Calculated properties

r2SCAN+rVV10 gives Ba3SrNb2O9 (P-3m1) a crystallographic density Dx of 5.95 g/cm³, an E_hull (compound itself excluded from the hull) of -18 meV atom⁻¹ and a cohesive energy of 6.43 eV per atom.
r2SCAN+rVV10 gives tetragonal BaHf₂O₆Sr (I4̄2m) a crystallographic density Dx of 8.03 g/cm³, an E_hull (compound itself excluded from the hull) of 14 meV atom⁻¹ and a cohesive energy of 7.17 eV per atom.
HSE06 predicts that monoclinic B₂F₇Rb (P2/c) has a calculated smallest valence-to-conduction band separation at the same k-point of 10.32 eV.
r2SCAN+U predicts that tetragonal LiMnO₂ (I4₁/a) has a net spin moment of 0.0 Bohr magnetons per atom.
r²SCAN predicts that GdMgFeH6 (F-43m) has a volume per atom of 8 Å³/atom.
PBE predicts that orthorhombic SiWZr (Pnma) has a crystallographic density Dx of 9.88 g/cm³, an E_hull (compound itself excluded from the hull) of -21 meV atom⁻¹, a cohesive energy of 7.04 eV per atom and a total density of states (TDOS) at EF of 0.41 per eV per atom.
r²SCAN gives tetragonal BrFRa (P4/nmm) a net spin moment of 0.0 Bohr magnetons per atom.
GFN1-xTB (tight binding) predicts that 2H-CSi (P6₃mc) (under 2 GPa) has a calculated bandgap of 2.7 eV. Experiment gives CSi (2H, P63mc) at ambient pressure a band gap of 3.2 eV.